Computed values

vdW-DF3-opt2 run on CsRb2AgF4 [Imm2] finished: unit cell volume (16 atoms) = 344.8 Å³, volume per atom = 21.55 Å³
DFT-LDA run on Zn3HgS3Te [P3m1] finished: volume of the unit cell = 177.4 Å³, number of formula units Z = 1, volume per atom = 22.17 Å³
MACE-MPA-0 (machine-learned potential) run on TiO2(B) [C2/m] finished: cell volume V = 295.3 Å³, number of atoms in the cell = 24, volume per atom = 12.31 Å³
r2SCAN meta-GGA run on TaInBr3 [R-3] finished: unit cell volume (hexagonal axes) = 2679 Å³, number of formula units Z = 18
r2SCAN+rVV10 run on GaInZnTe4 [I-4] finished: cell volume (Z = 2) = 442.7 Å³, volume per atom = 31.62 Å³
GGA-PBE run on WOCl3 [P42nm] finished: cell volume V (20 atoms) = 557.6 Å³, volume per atom = 27.88 Å³
r2SCAN meta-GGA run on GaAuZr [P-6m2] finished: unit cell volume (6 atoms) = 111.1 Å³
GGA-PBE run on AlInPSb [Pmm2] finished: unit cell volume (12 atoms) = 331.2 Å³, volume per atom = 27.60 Å³
PET-OMat-S (machine-learned potential) run on In3Au2 [P-3m1] finished: unit cell volume = 122.4 Å³, number of formula units Z = 1
r2SCAN meta-GGA run on TiAl2Si [Cmcm] finished: unit-cell volume (16 atoms) = 244.6 Å³, volume per atom = 15.29 Å³
r2SCAN+rVV10 run on CdC6O2N10H8 [Fdd2] finished: cell volume V (216 atoms) = 2290 Å³
r2SCAN meta-GGA run on MoP2 [C2/m] finished: unit cell volume (12 atoms) = 175.7 Å³, volume per atom = 14.64 Å³
r2SCAN+D3(BJ) run on Sc2Cl2I3Br [P1] finished: cell volume = 274.6 Å³, number of formula units Z = 1
GGA-PBE run on Co5Ru3Si8 [Cm] finished: volume of the conventional unit cell = 399.2 Å³, number of formula units Z = 2
AM05 run on SnHf2Sb3 [P-4m2] finished: unit-cell volume = 138.4 Å³, number of formula units Z = 1
HSE03+SOC run on InAu2Zr3 [P4/mmm] finished: conventional cell volume (6 atoms) = 121.4 Å³, volume per atom = 20.24 Å³
GGA-PBEsol run on Y6AsSb5 [C2/m] finished: unit-cell volume (24 atoms) = 664.1 Å³
GGA-PBE run on CoFe2Mn [C2/m] finished: volume of the unit cell (Z = 4) = 182.5 Å³
EAM (force field) run on Pt7Ag [R-3m] finished: volume of the conventional unit cell (hexagonal axes, 24 atoms) = 363.9 Å³
DFT-LDA run on Al6NbTi [Cmmm] finished: unit cell volume = 245.2 Å³, number of atoms in the cell = 16
PET-MAD-S 1.6 (machine-learned potential) run on cubic PdSe2 finished: volume of the conventional unit cell = 245.7 Å³, number of atoms in the cell = 12
GGA-PBEsol run on Sn2STe [Pm] finished: unit cell volume = 116.6 Å³, number of atoms in the cell = 4
r2SCAN+U run on VPO4Cl [C2/c] finished: cell volume (Z = 4) = 384.2 Å³
r2SCAN+rVV10 run on Sc3LiTe4 [I4/mmm] finished: unit cell volume = 401.4 Å³, number of atoms in the cell = 16
r2SCAN+rVV10 run on Sc2TeS2 [Immm] finished: unit cell volume = 248.2 Å³, number of atoms in the cell = 10
r2SCAN+rVV10 run on AuAgS [Pbcm] finished: unit cell volume (Z = 4) = 283.7 Å³
r2SCAN meta-GGA run on Li2MgPb [Fm-3m] finished: cell volume V (Z = 4) = 311.1 Å³
GGA-PBEsol run on Al3In2N5 [R3m] finished: conventional cell volume (hexagonal axes, 30 atoms) = 371.8 Å³, volume per atom = 12.39 Å³
GGA-PBE run on BiGaSr3Ba3O2 [P-4m2] finished: conventional cell volume (Z = 1) = 301.5 Å³, volume per atom = 30.15 Å³
rVV10 run on SnZrTiSe6 [R3] finished: conventional cell volume (hexagonal axes) = 686.1 Å³, number of formula units Z = 3
PET-OMAD-S (machine-learned potential) run on PbSi3C2Ge2 [Cmm2] finished: unit cell volume (Z = 2) = 270.0 Å³
MACE-MPA-0 (machine-learned potential) run on BaLi2Se2 [I4/mmm] finished: cell volume V (Z = 2) = 234.8 Å³